DFT results

## Fe<sub>3</sub>V in Pm-3m
DFT-PBEsol results
remark: doubtful; without LO-TO splitting
highest phonon wavenumber at q = 0 (without LO–TO splitting): 332 cm-1

## La2CuBi4 in P-4m2
r2SCAN+rVV10 results
bulk modulus B: 61 GPa

## Mn<sub>2</sub>Se<sub>3</sub>V in P2<sub>1</sub>/m
r2SCAN+rVV10 results
logarithmic volume derivative of the magnetic moment: 0.23
bulk modulus B: 23.6 GPa

## ordered Ge<sub>0.75</sub>Si<sub>0.25</sub>C in P-6m2
DFT (LDA) results
m<sub>h</sub>* (harmonic average over directions): 0.598 m₀

## AgGa<sub>3</sub>Sr<sub>2</sub> in Pmm2
DFT (r2SCAN) results
principal EFG component V<sub>zz</sub> at the Ag site: 14.8 ×10²¹ V/m²
Ag-site field-gradient asymmetry parameter: 0.64

## amorphous 79.8HfO<sub>2</sub>·6.7Ta<sub>2</sub>O<sub>5</sub>·5.6Al<sub>2</sub>O<sub>3</sub>·7.9ZrO<sub>2</sub>
r2SCAN+rVV10 results
remark: a learned potential made the glass
material density: 8.544 g/cc
Young's modulus: 142.249 GPa
average cation coordination number: 6.240
average bond length: 2.072 angstrom
formation energy per atom (E<sub>form</sub>): -3.583 eV per atom

## ordered Hf<sub>0.5</sub>Zr<sub>0.5</sub>TiSb in I4mm
DFT-PBEsol results
net magnetization: 0.00 Bohr magnetons per atom

## Ca<sub>2</sub>Cl<sub>6</sub>Pb in P-31m
r2SCAN+rVV10 results
computed E<sub>g</sub>: 4.65 eV

## GaSe<sub>2</sub> in P-1, absolute temperature 600 K
r2SCAN+rVV10 results
median speed of the phonons responsible for heat conduction along the easiest heat-flow direction: 1.5 km/s
median heat-carrier lifetime in the most thermally conductive direction: 4.3 ps

## M'-lutetium tantalate, Mn at the Ta position
r2SCAN with HSE06 band edges results
remark: further charges may be stable
zero-phonon line for hole capture in charge state -2: 3.50 eV
E<sub>rel</sub> (h⁺ capture at q = -2): 1.25 eV
mean phonon energy ħω for hole capture at q = -2: 54 meV
lower bound on the electron–phonon coupling strength (Huang–Rhys S) for hole capture at defect charge -2: 23.4
classical hole capture barrier from the configuration coordinate diagram (initial charge -2): 1.02 eV
luminescence band maximum for radiative capture of a hole by the defect with charge -2: 2.25 eV

## HfV on amorphous ZrO2
DFT (r2SCAN) results
remark: a learned potential made the glass; this method failed a lab check: effective work function on HfO₂
WF_eff: 3.727 eV

## Y2Ag2SeS3 in Cm
DFT (r2SCAN) results
hole effective mass along [101]: 0.62 m₀
b-axis hole effective mass: 0.66 m₀
hole eff. mass (22° from c): 0.71 m₀